Computed values

- ordered In₀.₅Ga₀.₅AlSe₃ (R3): GGA-PBEsol unit cell volume (hexagonal axes) 652.4 Å³, number of atoms in the cell 30
- Cu3In (I4/mmm): MACE-MPA-0 (machine-learned potential) unit cell volume 230.2 Å³, number of formula units Z 4, volume per atom 14.39 Å³